DFT results

rigid-ion Morse (force field) run on SnMgSiO₅ (space group Amm2, #38) finished: volume of the conventional unit cell (32 atoms) = 363.5 Å³